Computed values

| crystal | symmetry | functional | magnetic moment [μB/formula unit] |
|---|---|---|---|
| Ti2TcFe | Fm-3m | r2SCAN meta-GGA | 0.47 |